Calculated properties

## GaInO2 (space group P63/mmc)
PBE+D4 results
volume of the conventional unit cell (8 atoms): 104.1 Å³

## Zn2GeO4 (space group I-42m)
AM05 results
volume of the conventional unit cell: 182.4 Å³
number of formula units Z: 2

## ThGe2 (space group I41/amd)
r²SCAN results
volume of the conventional unit cell (Z = 4): 275.0 Å³

## MnPS3 (space group C2/m)
LDA results
volume of the conventional unit cell: 372.3 Å³
number of atoms in the cell: 20